Calculated properties

[r²SCAN] SrMg7Al5 (space group Imm2): reflectance (λ = 450 nm) = 79 %, reflectance (λ = 550 nm) = 78 %, reflectance (λ = 633 nm) = 79 %, reflectance (λ = 650 nm) = 79 %
[r2SCAN+rVV10] Ag2SbCl8 (space group C2/m): reflectance (λ = 450 nm) = 11 %, reflectance (λ = 550 nm) = 19 %, reflectance (λ = 633 nm) = 26 %, reflectance (λ = 650 nm) = 26 %
[r²SCAN] Ti2PtAl (space group F-43m): reflectance (λ = 450 nm) = 59 %, reflectance (λ = 550 nm) = 55 %, reflectance (λ = 633 nm) = 52 %, reflectance (λ = 650 nm) = 51 %
[r2SCAN+rVV10] RbPbBi (space group Imm2): reflectance (λ = 450 nm) = 68 %, reflectance (λ = 550 nm) = 72 %, reflectance (λ = 633 nm) = 74 %, reflectance (λ = 650 nm) = 74 %